First-principles data

When HgBeS2 (I-42d) is calculated with r²SCAN, the refractive indices for light polarised (across c) is 2.633 and the refractive indices for light polarised (along c) is 2.482.